{"compound": "monoclinic ordered Hg0.25Zn0.5Cd0.25Te", "space_group": "Pm", "method": "DFT-HSE06", "ω_max(Γ) of the simulation cell [cm^-1]": 175.5, "ΔE_mix vs. Pmm2 HgZn3Te4 and Pmm2 HgCd3Te4 [meV/atom]": 3.810}
{"compound": "triclinic rubidium thallium indium selenide RbTlIn2Se2", "space_group": "P-1", "method": "PET-MAD-S 1.6 (machine-learned potential)", "ω_max(Γ) of the simulation cell [cm^-1]": 179.0}